First-principles data

| compound | space group | functional | result |
|---|---|---|---|
| RbMgMnCl5 | C2/c | r2SCAN+U+rVV10 | E_hull 55 meV atom⁻¹; volumetric mass density 2.65 g/cm3 |
| KSrF3 | Pmmn | r²SCAN | E_hull 65 meV atom⁻¹; crystal binding energy relative to isolated atoms 4.71 eV/atom; volumetric mass density 3.39 g/cm3 |
| C20H16Cl2N4O8Pt | P-1 | r2SCAN+rVV10 | E_hull 545 meV atom⁻¹; crystal binding energy relative to isolated atoms 4.81 eV/atom; volumetric mass density 2.31 g/cm3; heat of formation with spin-orbit effects included -0.054 eV/atom |
| CaCoGe2O6 | C2/c | r2SCAN+U | E_hull 0.0 meV atom⁻¹; volumetric mass density 4.72 g/cm3 |